Zr5Ge3Te (space group Aea2) by r2SCAN → magnetic moment 0.00 μB/formula unit
Co1 Fe1 Ni4 (space group P2<sub>1</sub>/m) by PBEsol → net magnetic moment 6.64 μB per formula unit
Cr2 Hf2 N5 Nb1 (space group R3m) by r2SCAN+rVV10 (remark: another spin order may be lower) → net moment 4.63 μB per formula unit
Be1 Cl4 Cs2 (space group P2<sub>1</sub>/m) by r2SCAN → total magnetic moment per formula unit 0.00 μB
CrBr<sub>2</sub> (chromium dibromide) (space group I4<sub>1</sub>/a) by r2SCAN+U+rVV10 → net magnetic moment 0.00 μB/formula unit
monoclinic Ni<sub>4</sub>B<sub>3</sub> by r2SCAN → magnetic moment 0.00 μB/formula unit
Ga2 Ni1 Se2 (space group R3m) by r2SCAN → net moment 0.00 μB per formula unit
Ge2 Mn5 Si1 (space group Cmcm) by r2SCAN → total spin moment per formula unit 14.75 μB
Ga1 N5 Y4 (space group P1) by r2SCAN → net magnetic moment 0.00 μB per formula unit
PbHfO<sub>3</sub> (lead hafnate) (space group R3c) by HSE06 → magnetic moment 0.00 μB per formula unit
Au1 Co2 In2 Ni1 (space group P3m1) by rSCAN (remark: another spin order may be lower) → total spin moment 2.51 μB/formula unit
Cu2 O4 Zn1 (space group P3m1) by r2SCAN → net magnetic moment per formula unit 1.3 μB